Crystal  Symmetry  Case  Theory  Remark  Result
VW2MoSi8  Cmmm, no. 65  -  PET-OMat-S (machine-learned potential)  -  lowest Γ-point phonon frequency excluding acoustic modes (imaginary reported as negative) 138.9 1/cm
PtB  P-1, no. 2  -  DFT-r2SCAN  -  Pt 5d PDOS at E_F (states/eV/Pt atom) 0.17; B 2p PDOS at E_F (states/eV/B atom) 0.17
CrZrTaO6  P42nm, no. 102  T/K = 300  r²SCAN+U  -  κ_L,a 9.0 W/mK; phonon thermal conductivity along b 9.0 W/mK; c-axis phonon thermal conductivity k_ph 9.4 W/mK
U2AsN2 (11-20)  P-3m1, no. 164  film 7.6 angstroms in thickness  optB86b-vdW+SOC  doubtful: the cells may be in different spin or electronic states, so their differences needn't come from the stated change  total magnetic moment per atom 0.4 μ_B/atom
MnCH3PO3·H2O  Pmn21, no. 31  -  r²SCAN+U+rVV10  -  V/N 10 Å3/atom
YBiO4  C2/c  -  DFT-r2SCAN  -  lowest Γ-point phonon frequency excluding acoustic modes (imaginary reported as negative) 96.52 1/cm; lattice thermal conductivity at 300 K, averaged over x, y and z 3.999 W/mK; κ_l,avg (300 K, no isotope scattering) 4.001 W/mK
WRuCu  I4mm, no. 107  (110) biaxial strain, ε = +1%  DFT-PBEsol  -  electronic DOS in a window of about ±0.2 eV centered on the Fermi energy 0.922 states/eV per atom; average band velocity magnitude at E_F 2.163 10⁵ m/s; E(ε) − E(0) 4.362 meV atom⁻¹; mean in-plane stress (negative in compression) 5.262 GPa
Mn4Al11  P-1  neutral Mn vacancy, site 2i at 0.32 0.86 0.6, Mn-rich  DFT-r2SCAN  -  defect formation enthalpy ΔH_f 1.6 eV